Calculated properties

Compound, Space group, System, Functional, Remark, Result
Ga₄La₃Ca, P4/mmm, -, DFT-r2SCAN, -, interband ε2 (3 eV) 8.6; interband ε2 (5 eV) 5.4
glassy Ge₂₁In₁₉Te₆₀, -, -, DFT-r2SCAN, a learned potential made the glass, static dielectric constant 22.700
Nb₂SiTe₄, P2₁/c, -, r2SCAN+rVV10, -, elastic constant (C44) 12.4 GPa; elastic constant (C55) 9.8 GPa; elastic constant (C66) 69.4 GPa; elastic constant (C15) -2.9 GPa; elastic constant (C25) 3.1 GPa; elastic constant (C35) -0.2 GPa
IrNa₂Fr₂O₄, C2/m, -, r2SCAN shifted to the HSE06 gap, -, calculated onset above band gap 0.05 eV; onset of direct absorption at 10 per μm 2.96 eV; direct absorption at 589 nm 0.00 per μm; efficiency of an ideal solar cell 0.5 μm thick by direct absorption 10.9 %
In₂Pt₈P, P4/mmm, -, DFT-r2SCAN, -, shear modulus 68.0 GPa; Young's modulus 185 GPa; Poisson ratio 0.36; density 17.3 g/cm³; hydrostatic bulk modulus 223 GPa; universal anisotropy index 0.52
Y2Cu2GeSn, P3m1, -, DFT-r2SCAN, doubtful, density of states within about 0.4 eV of the Fermi level 0.180 states/eV per atom
Y₄CBi₂, I4/mmm, -, r2SCAN+rVV10, the magnetic order is undecided, largest atomic moment 0.08 μB; magnetisation 0.05 T; size of the spin polarisation at Fermi level 27 %; lead of parallel spins over the best other order 1 meV per magnetic atom
Be₁₇Hf₂, R-3m, -, DFT-r2SCAN, -, net magnetic moment 0.00 μB/atom
Zr₄CS₅, C2/m, -, DFT-r2SCAN, -, elastic constant (C44) 59.0 GPa; elastic constant (C55) 38.8 GPa; elastic constant (C66) 58.8 GPa; elastic constant (C15) 1.6 GPa; elastic constant (C25) -7.8 GPa; elastic constant (C35) -11.5 GPa
Al₂GeSe, I-42d, -, DFT-r2SCAN, -, band edge's slope at 300 K (valence edge at a fixed lattice) 0.30 meV/K; band edge's zero point shift (valence edge at a fixed lattice) 53 meV; band edge's shift at 300 K (valence edge at a fixed lattice) 113 meV
Ca3Ge5, Cmcm, -, DFT-r2SCAN, -, states at the Fermi level per eV per atom of its element (Ca 3d) 0.31; states at the Fermi level per eV per atom of its element (Ge 4s) 0.027; states at the Fermi level per eV per atom of its element (Ge 4p) 0.32
GaFeMnCr, F-43m, -, DFT-r2SCAN, -, mean Bader basin volume (Cr) 11.8 Å³; mean Bader basin volume (Mn) 12.0 Å³; mean Bader basin volume (Fe) 13.3 Å³; mean Bader basin volume (Ga) 14.2 Å³
GaTi₈Ge₂, C2/m, -, DFT-r2SCAN, -, "electrons per atom (filled shells, Ti 3d) 2.9; band centre from the Fermi level (filled shells, Ti 3d) -1.43 eV; electrons per atom (filled shells, Ga 4s) 1.2; band centre from the Fermi level (filled shells, Ga 4s) -6.94 eV; electrons per atom (filled shells, Ga 4p) 2.8; band centre from the Fermi level (filled shells, Ga 4p) -2.47 eV"
RuLa₃C₄, C2/m, -, DFT-r2SCAN, -, mean Bader charge (La) 1.48 e; mean Bader charge (Ru) -0.51 e; mean Bader charge (C) -0.98 e
Nb2AlW12, I4/m, +4.5% shear strain between [110] and [001], DFT-HSE06, -, calculated band gap 0.00 eV
RhGeS₃, P2₁/m, -, r2SCAN+rVV10, -, states at the Fermi level per eV per atom of its element (Rh 4d) 0.32; states at the Fermi level per eV per atom of its element (Ge 4s) 0.25; states at the Fermi level per eV per atom of its element (Ge 4p) 0.18; states at the Fermi level per eV per atom of its element (S 3p) 0.26
NbCe₃O₄S₃, Pbam, -, DFT-r2SCAN, -, other spins edge below the valence band top 2.19 eV; other spins edge above the conduction band bottom 0.33 eV
Ba2In4GaGe3, P-4m2, -, DFT-r2SCAN, -, unscreened plasma energy of free electrons 4.66 eV; least unscreened plasma energy over polarisations 0.89 eV; lowest plasmon 11.31 eV; sunlight absorbed by an opaque piece 39 %; daylight through a 10 nm film 19 %; width of hyperbolic range 0.48 eV
MgTiV(PO4)3, Cc, -, r2SCAN+U, -, bulk over shear modulus 2.30; longitudinal sound speed 8.35 km/s; transverse sound speed 4.38 km/s; mean sound speed 4.90 km/s; Debye temperature 637 K; minimum lattice thermal conductivity 1.8 W/(m K)
Au₄Mg₃, R-3, -, DFT-r2SCAN, -, reflectance (450 nm) 81 %; reflectance (550 nm) 83 %; reflectance (633 nm) 82 %; reflectance (650 nm) 81 %
CaTi(PO4)2, P-3m1, -, DFT-HSE06, -, calculated band gap 3.74 eV
PbTl₂Br₂F₂, I4/mmm, -, r2SCAN shifted to the HSE06 gap with spin–orbit coupling, -, refractive index at long wavelengths 2.18; electronic permittivity 4.74; refractive index at 589 nm 2.31; birefringence at long wavelengths 0.217; birefringence at 589 nm 0.281; Abbe number 11
YCr₀.₅Mn₀.₅O₃, Pnma, randomly mixed alloy, r2SCAN+U, -, volume 11.2 Å³/atom
BiSb₃Te₆, Cm, "N_Te defect, 2a site at (0.77, 0, 0.59)", r2SCAN+rVV10 with HSE06 band edges, -, transition level above valence band (0/-1) 0.00 eV; transition level below conduction band (0/-1) 0.52 eV